First-principles data

HSE gives rhombohedral CdMgS2 (space group R32) a total magnetic moment per formula unit of 0.00 μB.

r²SCAN gives NaAuSn (space group Pnma) a total magnetic moment per formula unit of 0.00 μB.